Calculated properties

orthorhombic CaCdHf₂O₆ [Pmc2₁]
functional: DFT (r2SCAN)
total spin moment: 0.00 μB/formula unit

trigonal Hf₂VSSe₅ [P3m1]
functional: r2SCAN+rVV10
remark: another spin order may be lower
net moment per formula unit: 1.06 μB